Crystal	Symmetry	Method	Anisotropic Eliashberg T_c (r2SCAN) [K]
monoclinic CaPd3Si2	C2/m, monoclinic	anisotropic Eliashberg theory in r2SCAN	0.0